Computed values

Zn2SnSe4 [I-4] was studied in MACE-MPA-0 (machine-learned potential), where its unit-cell volume (14 atoms) equals 375.1 Å³ and its volume per atom equals 26.79 Å³.